Simulation summary

DFT (r2SCAN) predicts that titanium diphosphide (TiP2) [#36] has a unit cell volume of 190.9 Å³ and a number of atoms in the cell of 12. r²SCAN+D4 predicts that GaAlCl4 [Pnna] has a unit cell volume (24 atoms) of 638.9 Å³. DFT (PBEsol) predicts that ZrTiCu [#129] has a unit cell volume of 100.8 Å³, a number of atoms in the cell of 6 and a volume per atom of 16.80 Å³. optB88-vdW gives LaIrZn [P-6m2] a unit cell volume (3 atoms) of 67.43 Å³. PET-OMat-S (machine-learned potential) gives NiCo2Si2 [#156] a unit cell volume (5 atoms) of 59.53 Å³. DFT (PBEsol) gives EuReSbBi [#139] a unit cell volume of 384.5 Å³ and a number of formula units Z of 4. DFT (r2SCAN) gives MnFe2Co3 [P-3m1] a unit cell volume of 69.00 Å³ and a number of formula units Z of 1. EAM (force field) predicts that Fe2PtCo [#65] has a unit cell volume of 95.36 Å³, a number of atoms in the cell of 8 and a volume per atom of 11.92 Å³. vdW-DF3-opt2 predicts that Ba5Nb4O15 [#164] has a unit cell volume of 342.5 Å³ and a number of formula units Z of 1. r²SCAN+rVV10 gives CuSnSb [#156] a unit cell volume of 67.80 Å³ and a number of formula units Z of 1. DFT (r2SCAN) gives TaFe [#221] a unit cell volume of 28.97 Å³ and a number of formula units Z of 1. WC predicts that RuAl2 [I4/mmm] has a unit cell volume of 83.07 Å³ and a number of formula units Z of 2. r²SCAN+SOC predicts that Ti3Mo5 [#69] has a unit cell volume of 502.5 Å³, a number of formula units Z of 4 and a volume per atom of 15.70 Å³. DFT (PBEsol) predicts that TiMoCo4 [#216] has a unit cell volume (Z = 4) of 278.7 Å³. DFT (r2SCAN) predicts that Zr3Mo3GeP2 [#189] has a unit cell volume (9 atoms) of 148.6 Å³ and a volume per atom of 16.51 Å³. DFT (PBE) gives GaAlP2 [#156] a unit cell volume (4 atoms) of 83.45 Å³. GFN1-xTB (tight binding) gives niobium (Nb) a unit cell volume of 38.21 Å³, a number of atoms in the cell of 2 and a volume per atom of 19.11 Å³. DFT-LDA gives tin monoxide (SnO) [#57] a unit cell volume (8 atoms) of 134.6 Å³. RPBE+D3 predicts that InAlP2 [Pmn21] has a unit cell volume of 185.2 Å³ and a number of formula units Z of 2. MACE-MPA-0+D3(BJ) (machine-learned potential) predicts that ZrTiO4 [Pmn21] has a unit cell volume (12 atoms) of 232.2 Å³. r²SCAN+rVV10 predicts that In2ZrBr3Cl3 [#146] has a unit cell volume (hexagonal axes, Z = 3) of 801.9 Å³. hybrid DFT (HSE06) gives Ca2ScPt7P3 [I-4m2] a unit cell volume of 440.8 Å³ and a number of atoms in the cell of 26. DFT (r2SCAN) gives InTi3N5 [#129] a unit cell volume of 958.3 Å³ and a number of atoms in the cell of 72. r²SCAN+U predicts that NaCrF3 [Pnma] has a unit cell volume (20 atoms) of 253.0 Å³ and a volume per atom of 12.65 Å³. r²SCAN+rVV10 predicts that Mo3WSe12 [#8] has a unit cell volume of 871.0 Å³ and a number of formula units Z of 2. Hartree-Fock predicts that BaAg2S2 [#141] has a unit cell volume (20 atoms) of 627.4 Å³. SevenNet-0 (machine-learned potential) predicts that MgZn3O4 [#8] has a unit cell volume (16 atoms) of 197.8 Å³ and a volume per atom of 12.36 Å³. r²SCAN+rVV10 gives K2ZnZrSe3S [Pm] a unit cell volume (Z = 2) of 405.3 Å³ and a volume per atom of 25.33 Å³. DFT (PBE) predicts that zinc germanium nitride (ZnGeN2) [#14] has a unit cell volume (Z = 4) of 198.6 Å³. PET-MAD-S 1.6 (machine-learned potential) gives In6PAs5 [Pm] a unit cell volume of 335.3 Å³ and a number of formula units Z of 1. r²SCAN+rVV10 gives potassium metathiosilicate (K2SiS3) [#2] a unit cell volume (12 atoms) of 317.8 Å³ and a volume per atom of 26.48 Å³. r²SCAN+rVV10 gives NbP [I41md] a unit cell volume of 127.0 Å³ and a number of atoms in the cell of 8.